Q: What does LDA give for GST124 in R3m?
A: The volume of the conventional unit cell (hexagonal axes) is 630.9 Å³ and the number of formula units Z is 3.

Q: What does PET-OMat-S (machine-learned potential) give for CrAu4 in I4/m?
A: The conventional cell volume (Z = 2) is 172.6 Å³ and the volume per atom is 17.26 Å³.